Tl2RuCl2Br4 in C2/m, (110) surface, 22.6 Å film; HSE06 (remark: doubtful: this k-mesh is coarse for a metal); conduction band minimum below the vacuum level: 5.6 eV
AgCd₂InS₄ in Cm, (010) facet, AgCd₂InS₄-terminated, with AgCd₂InS₄ beneath, from the bulk band edges; HSE06; conduction band minimum below the vacuum level: 4.7 eV